First-principles data

ZnRuMnMo in F-43m
functional: PBEsol+DMFT
electronic specific heat coefficient Cel/T: 31.616 mJ/(mol K²)

Rh3PdTe6 in R3
functional: r²SCAN
E_above_hull: 63 meV atom⁻¹
atomisation energy per atom: 3.79 eV per atom
D(EF): 0.59 per eV per atom
unenhanced Sommerfeld coefficient γ: 14.0 mJ/(mol K²)
ρ: 8.28 g/cc
formation enthalpy with spin-orbit coupling: -0.379 eV per atom

Co3PdN in Pm-3m
functional: r²SCAN
E_above_hull: 0.0 meV atom⁻¹
atomisation energy per atom: 4.63 eV per atom
D(EF): 0.77 per eV per atom
unenhanced Sommerfeld coefficient γ: 9.10 mJ/(mol K²)
ρ: 9.06 g/cc

Sc6SiP2Te3 in C2/m
functional: r²SCAN
E_above_hull: 33 meV atom⁻¹
atomisation energy per atom: 4.95 eV per atom
D(EF): 0.38 per eV per atom
unenhanced Sommerfeld coefficient γ: 10.8 mJ/(mol K²)
ρ: 4.61 g/cc
formation enthalpy with spin-orbit coupling: -1.412 eV per atom

LaPdAu in Cmcm
functional: r²SCAN
E_above_hull: 40 meV atom⁻¹
atomisation energy per atom: 4.67 eV per atom
D(EF): 0.43 per eV per atom
unenhanced Sommerfeld coefficient γ: 3.03 mJ/(mol K²)
ρ: 10.63 g/cc
formation enthalpy with spin-orbit coupling: -0.850 eV per atom

CoFeP in Pnma
functional: r²SCAN
CV,m at 50 K: 6.9 J/(mol K)
CV,m at 100 K: 27.9 J/(mol K)
CV,m at 200 K: 54.0 J/(mol K)
CV,m at 298 K: 63.9 J/(mol K)
CV,m at 600 K: 71.7 J/(mol K)
CV,m at 1000 K: 73.8 J/(mol K)

Nb6VW in Amm2
functional: r²SCAN
E_above_hull: 38 meV atom⁻¹
atomisation energy per atom: 6.40 eV per atom
D(EF): 0.97 per eV per atom
unenhanced Sommerfeld coefficient γ: 18.32 mJ/(mol K²)
ρ: 9.51 g/cc
formation enthalpy with spin-orbit coupling: 0.009 eV per atom

Rh9Y4Si5 in R-3m
functional: r²SCAN
E_above_hull: 27 meV atom⁻¹
atomisation energy per atom: 6.01 eV per atom
D(EF): 0.43 per eV per atom
unenhanced Sommerfeld coefficient γ: 18.4 mJ/(mol K²)
ρ: 8.06 g/cc

AlZnON in P3m1
functional: r2SCAN, harmonic, at constant volume
molar heat capacity at constant volume at 298 K (harmonic, r²SCAN): 69.2 J/(mol K)

GaCoHf in P-62m
functional: r²SCAN
E_above_hull: 0.0 meV atom⁻¹
atomisation energy per atom: 5.16 eV per atom
D(EF): 0.58 per eV per atom
unenhanced Sommerfeld coefficient γ: 4.11 mJ/(mol K²)
ρ: 11.27 g/cc
formation enthalpy with spin-orbit coupling: -0.517 eV per atom

delta′-NbN, at 5 GPa
functional: r²SCAN
absolute entropy at 298.15 K: 29.94 J/(mol K)
experiment: NbN (phase not stated) at ambient pressure: standard entropy 8.25 cal/(mol K) (298 K)

Al2NiMg in Cmcm
functional: PBEsol+DMFT
electronic specific heat coefficient Cel/T: 3.436 mJ/(mol K²)

Mg2AcEu in P4/mmm
functional: r²SCAN
E_above_hull: 15 meV atom⁻¹
atomisation energy per atom: 2.38 eV per atom
D(EF): 0.71 per eV per atom
unenhanced Sommerfeld coefficient γ: 6.64 mJ/(mol K²)
ρ: 5.19 g/cc
formation enthalpy with spin-orbit coupling: -0.101 eV per atom

δ-BiB3O6
functional: r²SCAN
CV,m at 50 K: 18 J/(mol K)
CV,m at 100 K: 42 J/(mol K)
CV,m at 200 K: 91 J/(mol K)
CV,m at 298 K: 134 J/(mol K)
CV,m at 600 K: 203 J/(mol K)
CV,m at 1000 K: 230 J/(mol K)
experiment: BiB3O6 (C2): heat capacity 169 J/(mol K) (323 K)

RuSr2BaSb2O6 in P3m1
functional: PBEsol+DMFT
electronic specific heat coefficient Cel/T: 7.88 mJ/(mol K²)

FeNb6Sb2 in P-62m
functional: PBEsol+DMFT
electronic specific heat coefficient Cel/T: 19.143 mJ/(mol K²)

PdMnHf2 in P4/mmm
functional: r²SCAN
E_above_hull: 49 meV atom⁻¹
atomisation energy per atom: 5.40 eV per atom
D(EF): 0.53 per eV per atom
unenhanced Sommerfeld coefficient γ: 5.04 mJ/(mol K²)
ρ: 12.85 g/cc
formation enthalpy with spin-orbit coupling: -0.394 eV per atom

Rh12Ba2Sb7 in P-6
functional: r2SCAN, harmonic
r²SCAN-calculated S_vib at 298 K: 817 J/(mol K)
r2SCAN maximum zone-center phonon frequency without the nonanalytic correction: 241 1/cm
phonon ω_min (r2SCAN, negative if imaginary, else 0): 0 1/cm
softest optical mode frequency at the Γ point (r2SCAN, negative for an unstable mode): 35 1/cm
phonon DOS centroid (r2SCAN): 136 1/cm
r2SCAN ZPE: 25.2 meV atom⁻¹

PtS in P42/mmc
functional: r²SCAN
S_vib(50 K): 6.6 J/(mol K)
S_vib(100 K): 18.6 J/(mol K)
S_vib(200 K): 39.6 J/(mol K)
S_vib(298 K): 55.6 J/(mol K)
S_vib(600 K): 87.8 J/(mol K)
S_vib(1000 K): 112.8 J/(mol K)
experiment: standard entropy 55.1 J/(mol K) (298 K)

Ag2RbBr6 in C2/m
functional: r2SCAN+rVV10
E_above_hull: 120 meV atom⁻¹
atomisation energy per atom: 2.35 eV per atom
D(EF): 0.30 per eV per atom
unenhanced Sommerfeld coefficient γ: 6.30 mJ/(mol K²)
ρ: 4.26 g/cc

NiTiAs in Pnma, (001) surface plane, slab thickness = 10.6 Å
functional: PBEsol+DMFT
electronic specific heat coefficient Cel/T: 9.876 mJ/(mol K²)

Ca3C3Se in P1
functional: r²SCAN
S_vib(50 K): 12.6 J/(mol K)
S_vib(100 K): 49.0 J/(mol K)
S_vib(200 K): 118.3 J/(mol K)
S_vib(298 K): 170.1 J/(mol K)
S_vib(600 K): 274.4 J/(mol K)
S_vib(1000 K): 357.7 J/(mol K)

IrTi2 in I4/mcm, in the unit cell of Zr2Ir
functional: PBEsol+DMFT
electronic specific heat coefficient Cel/T: 11.892 mJ/(mol K²)

glassy Si0.36H0.35N0.29 (density 2.274 g/cm³)
functional: r2SCAN+rVV10
remark: a learned potential made the glass
S_vib at room temperature: 1.174 k_B per atom
E_ZPE: 147 meV atom⁻¹

NbMnNi14 in P4/mmm
functional: r²SCAN
E_above_hull: 45 meV atom⁻¹
atomisation energy per atom: 4.75 eV per atom
D(EF): 1.11 per eV per atom
unenhanced Sommerfeld coefficient γ: 41.8 mJ/(mol K²)
ρ: 9.06 g/cc

YCo4B4 in P42/nmc
functional: r²SCAN
E_above_hull: 17 meV atom⁻¹
D(EF): 0.38 per eV per atom
unenhanced Sommerfeld coefficient γ: 8.01 mJ/(mol K²)
ρ: 7.07 g/cc

PaCsO3 in Pm-3m
functional: r2SCAN, harmonic
ω_upper/ω_lower of the lowest phonon gap (r2SCAN, 1 if none): 1.74
r2SCAN ZPE: 43.2 meV atom⁻¹
r²SCAN-calculated S_vib at 298 K: 140.5 J/(mol K)

VTiB2 in Amm2
functional: PBEsol+DMFT
electronic specific heat coefficient Cel/T: 5.532 mJ/(mol K²)

Ni5Ba in P6/mmm
functional: r²SCAN
E_above_hull: 132 meV atom⁻¹
atomisation energy per atom: 4.09 eV per atom
D(EF): 0.83 per eV per atom
unenhanced Sommerfeld coefficient γ: 11.76 mJ/(mol K²)
ρ: 8.03 g/cc

RuMnZr2 in Fm-3m
functional: r²SCAN
E_above_hull: 127 meV atom⁻¹
atomisation energy per atom: 5.52 eV per atom
D(EF): 0.94 per eV per atom
unenhanced Sommerfeld coefficient γ: 8.92 mJ/(mol K²)
ρ: 7.89 g/cc

Pd3Te2 in Ibam, (010) surface plane, slab thickness = 10.9 Å
functional: PBEsol+DMFT
electronic specific heat coefficient Cel/T: 8.110 mJ/(mol K²)

Ag2MgSiS4 in I-42m
functional: r²SCAN
CV,m at 50 K: 57.6 J/(mol K)
CV,m at 100 K: 103.2 J/(mol K)
CV,m at 200 K: 156.0 J/(mol K)
CV,m at 298 K: 176.0 J/(mol K)
CV,m at 600 K: 192.8 J/(mol K)
CV,m at 1000 K: 196.8 J/(mol K)